At the PBEsol+U level, cubic perovskite lead hafnium oxide shows a unit cell volume of 69.50 Å³ and a number of formula units Z of 1. According to PET-OMat-S (machine-learned potential), TiGaSb in Fdd2, no. 43 has a unit cell volume (24 atoms) of 452.0 Å³. At the PBEsol level, ordered In0.4Ga0.6As0.6Sb0.4 in R3m, no. 160 shows a unit cell volume (hexagonal axes, 30 atoms) of 817.5 Å³ and a volume per atom of 27.25 Å³. According to PBEsol, Zn3MoO6 in R3, no. 146 has a unit cell volume (hexagonal axes, 30 atoms) of 321.0 Å³ and a volume per atom of 10.70 Å³. According to r²SCAN, LiVH2 in C2/m, no. 12 has a unit cell volume (Z = 4) of 122.7 Å³. According to PBEsol+D3, LiLa2AuO2Se2 in P-4m2 has a unit cell volume (Z = 1) of 147.5 Å³ and a volume per atom of 18.43 Å³. According to r²SCAN, SnTaS2 in P63/mmc, no. 194 has a unit cell volume (Z = 2) of 168.1 Å³ and a volume per atom of 21.01 Å³. At the r²SCAN level, GdRuB2 in Pnma shows a unit cell volume of 202.1 Å³, a number of atoms in the cell of 16 and a volume per atom of 12.63 Å³. At the HSE06 level, Al2Co2Ni2CuAg in Cmmm (remark: doubtful) shows a unit cell volume of 204.8 Å³, a number of formula units Z of 2 and a volume per atom of 12.80 Å³. According to r²SCAN, Ag2Al6As3PTe4 in Fmm2, no. 42 has a unit cell volume (64 atoms) of 1679 Å³. According to LDA, NiSn in P63/mmc, no. 194 has a unit cell volume (4 atoms) of 65.34 Å³. According to r²SCAN, Sr2Co2O5 in Cc, no. 9 has a unit cell volume of 482.8 Å³ and a number of atoms in the cell of 36. At the PBE level, TiIr2NbO8 in Cmmm shows a unit cell volume (Z = 2) of 269.2 Å³. At the optB86b-vdW level, Sc3InS in Pm-3m shows a unit cell volume of 109.8 Å³, a number of formula units Z of 1 and a volume per atom of 21.95 Å³. According to r²SCAN, Ba2GaSbO6 in Fm-3m, no. 225 has a unit cell volume of 525.2 Å³, a number of formula units Z of 4 and a volume per atom of 13.13 Å³. At the r²SCAN+D3(BJ) level, Rh2Cl2I3Br in P1, no. 1 shows a unit cell volume of 228.9 Å³ and a number of formula units Z of 1. According to r²SCAN, KCaSb in P4/nmm has a unit cell volume of 234.2 Å³, a number of atoms in the cell of 6 and a volume per atom of 39.04 Å³. According to r²SCAN, Ag2HfSiO5 in I4/mmm, no. 139 has a unit cell volume of 467.3 Å³ and a number of formula units Z of 4. At the r²SCAN level, rock-salt HfC in Fm-3m shows a unit cell volume (8 atoms) of 100.5 Å³ and a volume per atom of 12.56 Å³. At the r²SCAN+rVV10 level, RhCo5 in P-62m, no. 189 shows a unit cell volume (6 atoms) of 67.25 Å³ and a volume per atom of 11.21 Å³. At the SevenNet-l3i5 (machine-learned potential) level, In3Al2Ga2SbAs6 in Cm, no. 8 shows a unit cell volume of 755.3 Å³ and a number of atoms in the cell of 28. At the PBEsol level, ZrCuAl2 in Cmcm shows a unit cell volume of 255.8 Å³, a number of atoms in the cell of 16 and a volume per atom of 15.98 Å³. At the optB88-vdW level, AuPS2 in Pm, no. 6 shows a unit cell volume (4 atoms) of 90.46 Å³. According to r²SCAN, Tl3B3S10 in P-1, no. 2 has a unit cell volume (32 atoms) of 721.0 Å³. At the r²SCAN level, Ca2Mn5Ga3 in I4/mmm shows a unit cell volume (20 atoms) of 384.4 Å³. At the PET-OMAD-S (machine-learned potential) level, hcp elemental iron in P63/mmc, no. 194 shows a unit cell volume (2 atoms) of 19.63 Å³ and a volume per atom of 9.813 Å³. According to PET-OMAD-S (machine-learned potential), Mg6WSeO12 in R-3, no. 148 has a unit cell volume (hexagonal axes, Z = 3) of 632.8 Å³. According to HSE06, La2YLuO6 in R3, no. 146 has a unit cell volume (hexagonal axes) of 473.4 Å³, a number of atoms in the cell of 30 and a volume per atom of 15.78 Å³. According to r²SCAN, lead metaantimonate in P-31m, no. 162 has a unit cell volume (Z = 1) of 132.5 Å³. At the r²SCAN+rVV10 level, Mg2Sc6C in Fm-3m shows a unit cell volume (Z = 4) of 784.8 Å³ and a volume per atom of 21.80 Å³. At the PBEsol level, MgSc2HfO6 in Imm2, no. 44 shows a unit cell volume of 235.7 Å³, a number of atoms in the cell of 20 and a volume per atom of 11.79 Å³. According to r²SCAN, Ti2Sn3 in P4/m, no. 83 has a unit cell volume of 207.8 Å³, a number of formula units Z of 2 and a volume per atom of 20.78 Å³.